r²SCAN run on largely disordered PtTi on top of HfO2 (remark: a learned potential made the glass; this method failed its lab check) finished: effective work function = 3.958 eV